Simulation summary

Task: estimate the r²SCAN+rVV10 result for FrAs4O6Cl (P6/mmm).
Answer: isochoric heat capacity (50 K) 79 J/(mol K), isochoric heat capacity (100 K) 137 J/(mol K), isochoric heat capacity (200 K) 200 J/(mol K), isochoric heat capacity (298 K) 238 J/(mol K), isochoric heat capacity (600 K) 280 J/(mol K) and isochoric heat capacity (1000 K) 292 J/(mol K)

Task: estimate the r²SCAN+rVV10 result for MnCsAs (P4/nmm).
Answer: isochoric heat capacity (50 K) 33.3 J/(mol K), isochoric heat capacity (100 K) 56.7 J/(mol K), isochoric heat capacity (200 K) 69.3 J/(mol K), isochoric heat capacity (298 K) 72.3 J/(mol K), isochoric heat capacity (600 K) 74.1 J/(mol K) and isochoric heat capacity (1000 K) 74.7 J/(mol K)

Task: estimate the r2SCAN result for BaNd2ZnO5 (I4/mcm).
Answer: isochoric heat capacity (50 K) 43.2 J/(mol K), isochoric heat capacity (100 K) 104.4 J/(mol K), isochoric heat capacity (200 K) 166.5 J/(mol K), isochoric heat capacity (298 K) 191.7 J/(mol K), isochoric heat capacity (600 K) 215.1 J/(mol K) and isochoric heat capacity (1000 K) 220.5 J/(mol K)

Task: estimate the r2SCAN result for Ca3SrS4 (Cmmm).
Answer: isochoric heat capacity (50 K) 37.6 J/(mol K), isochoric heat capacity (100 K) 112.8 J/(mol K), isochoric heat capacity (200 K) 169.6 J/(mol K), isochoric heat capacity (298 K) 185.6 J/(mol K), isochoric heat capacity (600 K) 196.0 J/(mol K) and isochoric heat capacity (1000 K) 198.4 J/(mol K)